DFT results

According to r²SCAN+rVV10, BaHfS3 (Pnma) (temperature: 100) has a max. principal κ_L (100 K, BTE, r2SCAN) of 5.75 W/(m K), a directionally averaged lattice thermal conductivity κ_l at 100 K for a monoisotopic composition (Peierls–Boltzmann equation, r2SCAN) of 5.53 W/(m K), a 4-phonon to total scattering rate ratio for heat-carrying modes (phonon BTE, r2SCAN, 100 K) of 3.4 %, a MFP below which phonons contribute 50% of κ_lat at 100 K (r²SCAN, BTE) of 37.6 nm, an aa component of the lattice thermal conductivity tensor at 100 K (BTE with r2SCAN force constants) of 5.75 W/(m K) and a κ_lat,b (100 K, BTE, r2SCAN) of 5.69 W/(m K).